Calculations on Ga5Pd3Sr2 [Ibam] with r2SCAN yield an energy above the ground-state hull of 11 meV/atom, an E_coh per atom of 3.71 eV/atom, a DOS at EF of 0.36 per eV per atom, a γ_bare of 8.6 mJ/(mol K²) and a density of 7.03 g/cm^3.
Calculations on Rh5HfMg2B2 [P4/mbm] with r2SCAN yield an energy above the ground-state hull of 65 meV/atom, an E_coh per atom of 5.61 eV/atom, a DOS at EF of 0.23 per eV per atom, a γ_bare of 5.5 mJ/(mol K²), a density of 9.33 g/cm^3 and a formation energy with SOC of -0.673 eV/atom.
Calculations on ZnRuLa2C [P4/mmm] with r2SCAN yield an energy above the ground-state hull of 65 meV/atom, an E_coh per atom of 4.97 eV/atom, a DOS at EF of 0.45 per eV per atom, a γ_bare of 5.25 mJ/(mol K²) and a density of 6.83 g/cm^3.
Calculations on Zn3Ti4Sc2N3 [C2/c] with r2SCAN yield an energy above the ground-state hull of 0.0 meV/atom, an E_coh per atom of 5.02 eV/atom, a DOS at EF of 0.34 per eV per atom, a γ_bare of 9.7 mJ/(mol K²) and a density of 5.30 g/cm^3.
With r2SCAN, we obtain for ZnNa2Ge2S6 [Cc] a S_vib(50 K) of 43 J/(mol K), a S_vib(100 K) of 120 J/(mol K), a S_vib(200 K) of 251 J/(mol K), a S_vib(298 K) of 345 J/(mol K), a S_vib(600 K) of 526 J/(mol K) and a S_vib(1000 K) of 664 J/(mol K).
Calculations on CoFe2 [Cmmm] with r2SCAN yield an energy above the ground-state hull of 2 meV/atom, an E_coh per atom of 4.85 eV/atom, a DOS at EF of 0.37 per eV per atom, a γ_bare of 2.64 mJ/(mol K²) and a density of 8.27 g/cm^3.
Calculations on NbTiZr2N [P4/mmm] with r2SCAN yield an energy above the ground-state hull of 77 meV/atom, an E_coh per atom of 6.24 eV/atom, a DOS at EF of 0.61 per eV per atom, a γ_bare of 7.15 mJ/(mol K²) and a density of 6.63 g/cm^3.
Calculations on Sr2C3 [Fdd2] with r2SCAN yield a S_vib(50 K) of 13.0 J/(mol K), a S_vib(100 K) of 40.0 J/(mol K), a S_vib(200 K) of 87.5 J/(mol K), a S_vib(298 K) of 122.0 J/(mol K), a S_vib(600 K) of 194.0 J/(mol K) and a S_vib(1000 K) of 252.5 J/(mol K).